Simulation summary

## GaCrO3 in C2/c
r²SCAN+U results
mass density: 4.95 g/cm3
ΔE vs. competing phases: 97 meV/atom

## La4O4Se3 (100)/Bi2O2Te (101)
r²SCAN+rVV10 results
work of interfacial separation: 0.685 J/m2
shortest nearest-neighbour distance across the interface: 2.49 Å
interface dipole potential: 0.120 eV